r²SCAN+rVV10 predicts that K₂AuBi (space group Cmcm) has a mass per unit volume of 5.84 g/cm³, a formation energy with respect to competing phases of -24 meV per atom and a cohesive energy Ec of 2.53 eV per atom.
r²SCAN+rVV10 predicts that AgBi₅Nb₄O₁₈ (space group Cm) has a mass per unit volume of 8.07 g/cm³, a formation energy with respect to competing phases of 2 meV per atom and a cohesive energy Ec of 5.51 eV per atom.
r²SCAN+D4 gives Nb3Te2I4 (space group C2/m) a mass per unit volume of 6.38 g/cm³, a formation energy with respect to competing phases of 17 meV per atom and an electronic DOS g(EF) of 0.17 per eV per atom.
DFT-r2SCAN gives pyrochlore Nd₂Ti₂O₇ a mass per unit volume of 6.00 g/cm³ and a formation energy with respect to competing phases of 44 meV per atom. As measured, Nd2Ti2O7 (P21/m) has a density of 5850 kg/m³.
r²SCAN+rVV10 gives Si₀.₆B₀.₂₃Al₀.₁₇O₀.₉₉₆N₀.₅₃₆ glass (remark: a learned potential made the glass) a mass density ρm of 2.557 g/cm³, a Young modulus of 115.866 GPa, an average number of nearest neighbors per cation of 3.766, a mean nearest-neighbour bond distance of 1.650 Å and a formation energy per atom (E_form) of -2.165 eV per atom.
r²SCAN+rVV10 predicts that 68Ga₂O₃–32In₂O₃ glass (mol%) (remark: a learned potential made the glass) has a dens. of 5.84 g/cm³.
DFT-PBEsol gives Cd4ZnHgS4Se2 (space group Cm) a mass per unit volume of 5.546 g/cm³, an average nearest-neighbor distance of 2.463 Å, a lattice constant a of 7.167 Å, a unit-cell edge length b of 12.37 Å, a c lattice constant of 6.769 Å and a conventional unit cell angle β of 90.10 deg.
DFT-r2SCAN predicts that BaNiN (space group Pnma) has a mass per unit volume of 5.86 g/cm³, a formation energy with respect to competing phases of -46 meV per atom, a cohesive energy Ec of 4.42 eV per atom and an electronic DOS g(EF) of 0.12 per eV per atom.
r²SCAN+U predicts that CoRuO₂(BO₃) (space group Cc) has a mass per unit volume of 5.20 g/cm³ and a formation energy with respect to competing phases of 71 meV per atom.
DFT-r2SCAN predicts that FeSi₂ (space group P4/mmm) has a mass per unit volume of 5.06 g/cm³, a cohesive energy Ec of 4.88 eV per atom and an electronic DOS g(EF) of 0.301 per eV per atom. When it is measured, the density is 4.74 g/cm³ (tetragonal, 298 K).
DFT-PBEsol gives ScCu₂GeP (space group I4mm) a mass per unit volume of 6.285 g/cm³, an average nearest-neighbor distance of 2.430 Å, a lattice constant a of 3.744 Å, a c lattice constant of 10.39 Å and an average distance from the Sc site to its 16 nearest neighbors of 3.048 Å.
DFT-r2SCAN predicts that Fe₄NiPt₅ (space group P4/mmm) has a mass per unit volume of 15.2 g/cm³.
DFT-r2SCAN gives Mg₂B (space group P-3m1) a mass per unit volume of 2.08 g/cm³, a formation energy with respect to competing phases of 22 meV per atom, a cohesive energy Ec of 3.27 eV per atom and an electronic DOS g(EF) of 0.26 per eV per atom.
DFT-r2SCAN predicts that Ta₄FeGe (space group P4/nbm) (treated as non-magnetic) has a mass per unit volume of 14.62 g/cm³, a cohesive energy Ec of 6.95 eV per atom and an electronic DOS g(EF) of 0.877 per eV per atom.
DFT-r2SCAN gives Zr₈Al₃₂C₃₂O (space group P3m1) (treated as non-magnetic) a mass per unit volume of 3.86 g/cm³, a cohesive energy Ec of 5.96 eV per atom and an electronic DOS g(EF) of 0.243 per eV per atom.
DFT-PBEsol gives WAl (space group Pm-3m) a mass per unit volume of 11.71 g/cm³, an average nearest-neighbor distance of 2.688 Å, a lattice constant a of 3.104 Å and a minimum nearest-neighbour distance for W of 2.688 Å.